Computed values

Compound & Symmetry & Method & Remark & Surface ionisation energy by G0W0 at the most stable face [eV] & Surface electron affinity by G0W0 at the most stable face [eV] \\
\hline
MgBe$_3$(CO$_3$)$_4$ (10$\bar{2}$) & C2 & band alignment in G0W0 (on r2SCAN's bands) & a learned potential puts a cut that couldn't be used 0.06 J/m² lower & 11.33 & 1.44 \\